compound	space group	case	method	remark	result	measured
Ge₃Sn₆C	R3m, No. 160	under 1.5 GPa	GGA-PBEsol	-	lowest optical phonon at the zone centre (negative if imaginary) 23.65 cm⁻¹	-
MnCo₅Pd₂	I4/mmm, No. 139	-	r²SCAN	-	lowest optical phonon at the zone centre (negative if imaginary) 87.58 cm⁻¹	-
aluminium oxide	R-3, No. 148	-	GGA-PBEsol	-	lowest optical phonon at the zone centre (negative if imaginary) 275.5 cm⁻¹; mean electronic relative permittivity 3.176; long-wavelength refractive index (mean over directions) 1.782; birefringence (extraordinary less ordinary index) -0.042	Al2O3 (phase not stated): electronic permittivity 3.1 (square of refractive index), refractive index 1.77 (approximate); Al2O3 (sapphire, R-3c): size of the birefringence 0.0079 (single crystal, at 900 nm)
silver metaborate	Cc, No. 9	-	MACE-MPA-0 (machine-learned potential)	doubtful: it relaxed to a cell whose proportions differ from the given one's by over 8%	lowest optical phonon at the zone centre (negative if imaginary) 48.35 cm⁻¹	-
Sc₂SbTe	R-3m, No. 166	in the unit cell of Sc₂SbSe	GGA-PBEsol	-	lowest optical phonon at the zone centre (negative if imaginary) 144.9 cm⁻¹; resistivity from phonons at 300 K (in the basal plane) 18.28 μΩ cm; resistivity from phonons at 300 K (along c) 19.07 μΩ cm; electron-phonon coupling constant λ 0.292; electrons' mean free path at 300 K 8.154 nm	-
AgTeF₆	Fm-3m, No. 225	-	GGA-PBEsol	-	lowest optical phonon at the zone centre (negative if imaginary) 35.79 cm⁻¹	-
ZrAuIn	P6₃/mmc, No. 194	-	PET-OMAD-S (machine-learned potential)	-	lowest optical phonon at the zone centre (negative if imaginary) 47.64 cm⁻¹	-
TlYTe2	R3m	-	r²SCAN	-	lowest optical phonon at the zone centre (negative if imaginary) 42.04 cm⁻¹	-
L12 Ni3Ge	Pm-3m	-0.8% uniaxial strain along [111]	HSE	-	lowest optical phonon at the zone centre (negative if imaginary) 157.3 cm⁻¹	-
HfPdCuSi₂	I-4m2, No. 119	-	GGA-PBEsol	-	lowest optical phonon at the zone centre (negative if imaginary) 105.9 cm⁻¹; resistivity from phonons at 300 K (in the basal plane) 16.04 μΩ cm; resistivity from phonons at 300 K (along c) 15.46 μΩ cm; electron-phonon coupling constant λ 0.268; electrons' mean free path at 300 K 10.47 nm	-
Pt₈Ag	I4/mmm, No. 139	-	GGA-PBEsol	-	lowest optical phonon at the zone centre (negative if imaginary) 98.43 cm⁻¹	-
MnCuF₆	R-3, No. 148	in the unit cell of MnAgF₆	GGA-PBEsol	-	lowest optical phonon at the zone centre (negative if imaginary) 80.80 cm⁻¹	-
Cs₂PtF₄Cl₂	I4/mmm, No. 139	-2% axial strain in the [001] direction	r²SCAN	-	lowest optical phonon at the zone centre (negative if imaginary) 37.74 cm⁻¹; mean electronic relative permittivity 2.750; long-wavelength refractive index (mean over directions) 1.658; birefringence (extraordinary less ordinary index) 0.183	-
K2Na2MgZn3P4	Fmm2	-	HSE	-	lowest optical phonon at the zone centre (negative if imaginary) 94.26 cm⁻¹	-
MoPt₅Cu₄	P4/mmm, No. 123	-	EAM (force field)	-	lowest optical phonon at the zone centre (negative if imaginary) 36.20 cm⁻¹	-
Ti₃SiC	Pm-3m, No. 221	-	SG4	-	lowest optical phonon at the zone centre (negative if imaginary) 155.7 cm⁻¹	-
Ga₃AlPAs₃	R3m, No. 160	under 6 GPa	r²SCAN	-	lowest optical phonon at the zone centre (negative if imaginary) 51.70 cm⁻¹	-
K₂NaTa₃O₉	P-3m1, No. 164	-	GGA-PBEsol	doubtful: two programs disagree under PBEsol	lowest optical phonon at the zone centre (negative if imaginary) 28.07 cm⁻¹	-
In₃GaAs₃Sb	Pm, No. 6	in the unit cell of In₃GaP₃Sb	GGA-PBEsol	-	lowest optical phonon at the zone centre (negative if imaginary) 10.88 cm⁻¹	-
SrCa₂Al	P4/mmm, No. 123	-	HSE12s	-	lowest optical phonon at the zone centre (negative if imaginary) 64.68 cm⁻¹	-
CuAu-ordered Ga₀.₅Al₀.₅N	-	under 3 GPa	r²SCAN	-	lowest optical phonon at the zone centre (negative if imaginary) 258.6 cm⁻¹; mean lattice thermal conductivity at 300 K 160.5 W/(m K); lattice thermal conductivity across the c axis at 300 K 175.9 W/(m K); lattice thermal conductivity along the c axis at 300 K 129.9 W/(m K); mean lattice thermal conductivity at 300 K with a single isotope of each element 173.4 W/(m K)	-
Cu3Au-type MnNi₃	-	+2% axial strain in the [001] direction	HISS	doubtful: the run may have ended in a false, metastable or unconverged electronic or spin state	lowest optical phonon at the zone centre (negative if imaginary) 203.9 cm⁻¹	-
Be₂LiGaSe₄	I-42m, No. 121	-	HSE	-	lowest optical phonon at the zone centre (negative if imaginary) 108.4 cm⁻¹	-
RuCu₂Al₃	P-3m1, No. 164	-	HSE	-	lowest optical phonon at the zone centre (negative if imaginary) 122.2 cm⁻¹	-
Cu₄Mg₂SiGeS₈	Pm, No. 6	-	HSE	-	lowest optical phonon at the zone centre (negative if imaginary) 59.63 cm⁻¹	-
Cl₃F	Cmc2₁, No. 36	under 6 GPa	r2SCAN+D3(BJ)	-	lowest optical phonon at the zone centre (negative if imaginary) -33.66 cm⁻¹	-
Sc₂BiAsO₆	R3m, No. 160	-	GGA-PBEsol	-	lowest optical phonon at the zone centre (negative if imaginary) -39.08 cm⁻¹; mean electronic relative permittivity 4.617; long-wavelength refractive index (mean over directions) 2.149	-
Li2TlCl3	Immm	-	r²SCAN	-	lowest optical phonon at the zone centre (negative if imaginary) 40.76 cm⁻¹	-
MgCd₂S₂Se	Imm2, No. 44	under 3 GPa	HSE	-	lowest optical phonon at the zone centre (negative if imaginary) 48.66 cm⁻¹	-
C₄H₃BrN₂	P2₁/c, No. 14	-	PET-MAD-S 1.6+D3(BJ) (machine-learned potential)	-	lowest optical phonon at the zone centre (negative if imaginary) 20.07 cm⁻¹	-
NbMo4	R-3m	on the lattice of VMo4	HSE	-	lowest optical phonon at the zone centre (negative if imaginary) 232.2 cm⁻¹	-
ordered In₀.₂Al₀.₈Sb	I-4, No. 82	in the unit cell of GaAl₄Sb₅	r²SCAN	-	lowest optical phonon at the zone centre (negative if imaginary) 67.75 cm⁻¹; mean electronic relative permittivity 10.62; long-wavelength refractive index (mean over directions) 3.259	-